Sr3Au6Ge2Si (space group P-3m1) by r2SCAN => product of resistivity and electron mean free path along the least favourable axis 26.1 ×10⁻¹⁶ Ω m²
Zr2Ni2Si3 (space group Cmcm) by r2SCAN => elastic shear modulus 101 GPa, E-modulus 254 GPa, Poisson's ratio (μ) 0.25, mass density 6.22 g/cm3, bulk modulus of elasticity 172 GPa, universal anisotropic index 0.17
Sr2ZnAsN (space group P21/m), at 300 K by r2SCAN => intragranular κ_lat along the a axis (grain size 100 nm) 2.2 W m⁻¹ K⁻¹, phonon thermal conductivity in the b direction inside one 100 nm grain 4.0 W m⁻¹ K⁻¹, lattice thermal conductivity along the c axis within a single 100 nm grain 1.8 W m⁻¹ K⁻¹
Zr3AuN (space group Pm-3m) by PET-OMat-S (machine-learned potential) => G_Hill 66.03 GPa, Hill-averaged Young's modulus 173.9 GPa, second-order elastic constant C11 266.1 GPa, second-order elastic constant C12 104.1 GPa, second-order elastic constant C44 57.59 GPa, Poisson's ratio ν_H in the Hill approximation 0.317